Calculated properties

BaMgZn2 intermetallic (space group R3m) | RPA@r2SCAN | formation energy from the elements -0.13 eV atom⁻¹
SrZr(PO4)2 (space group P-1), Mn on Zr's site | r2SCAN with HSE06 band edges (remark: further charges may be stable) | (0/1-) level relative to the valence band maximum 2.63 eV | (0/1-) level's depth below the conduction band minimum 3.47 eV | (1-/2-) level relative to the valence band maximum 3.61 eV | (1-/2-) level's depth below the conduction band minimum 2.49 eV
Ti3Rh2IrGa3 intermetallic (space group P-62m) | r2SCAN | minimum titanium–rhodium bond distance d_min 2.57 Å | minimum titanium–iridium bond distance d_min 2.63 Å | minimum iridium–gallium bond distance d_min 2.69 Å
FePd3As2 (space group C2/m) | r2SCAN | Fe 3d orbital occupancy per atom 6.8 | centre of gravity of the occupied Fe 3d states with respect to the Fermi energy -2.38 eV | Pd 4d orbital occupancy per atom 9.2 | centre of gravity of the occupied Pd 4d states with respect to the Fermi energy -3.13 eV | As 4s orbital occupancy per atom 1.6 | centre of gravity of the occupied As 4s states with respect to the Fermi energy -12.00 eV
MgTeO4 (space group P2_1/c) | r2SCAN | me* 0.46 m_0
In2GaBi3 (space group Cm) | PET-OMAD-S (machine-learned potential) | formation energy from the elements 0.04 eV atom⁻¹
zirconium aluminum nitride (Zr4AlN3) (space group Pm-3m) | r2SCAN | volumetric mass density 6.375 g/cc | mean nearest-neighbor separation 2.417 Å | a 4.835 Å | average nearest-neighbor distance at the 6-coordinate Al site 2.417 Å
PbZn3S2Se2 (space group Cmm2) | SOGGA11-X | computed Eg 3.21 eV
C14H8CuF4N4O4 (space group P-1) | r2SCAN+rVV10 | elastic modulus c45 -1.3 GPa | elastic modulus c46 1.2 GPa | elastic modulus c56 -0.6 GPa
K2SrTaO4F (space group Pnma) | r2SCAN | cell volume per atom 18.8 A^3/atom
kesterite Ag2ZnSnTe4, under biaxial strain of +2.25% in the (001) plane | HSEsol | computed Eg 0.81 eV
monoclinic Co3Se4 | r2SCAN | shear modulus μ 49.9 GPa | modulus of elasticity 125 GPa | Poisson's ratio (μ) 0.25 | volumetric mass density 6.93 g/cc | inverse volume compressibility 78.2 GPa | AU 0.67; vs measured: Co3Se4 (bornhardtite, Fd-3m): density = 6.17 g/cm³